First-principles data

[r2SCAN+SOC] monoclinic Ba3Sr3SnPb2Ge3 in #5: unit cell volume = 836.3 Å³, number of atoms in the cell = 24
[r2SCAN] open-framework Si (Si24) in Cmcm: volume of the unit cell = 519.7 Å³, number of atoms in the cell = 24
[mBEEF] Tl3PoF in Pm-3m: unit cell volume (5 atoms) = 153.5 Å³
[vdW-DF-C09] trigonal MgLaCo2P2 in #164: volume of the conventional unit cell (Z = 1) = 92.45 Å³
[PBE] ZrSi2N4 in I-42d: unit cell volume = 299.9 Å³, number of formula units Z = 4
[SOGGA] tetragonal LaNb2Ru3 in #123: conventional cell volume (Z = 1) = 103.6 Å³
[LDA] tetragonal CaBe2Ge2 in #129: cell volume V = 150.2 Å³, number of atoms in the cell = 10, volume per atom = 15.02 Å³
[PET-MAD-S 1.6 (machine-learned potential)] orthorhombic YScGa in #62: unit cell volume = 289.0 Å³, number of formula units Z = 4